DFT results

NaTaN2 (space group R-3m); GGA-PBEsol; G_VRH 101.7 GPa; E_VRH 246.9 GPa; C11 430.5 GPa; C12 83.50 GPa; C13 39.93 GPa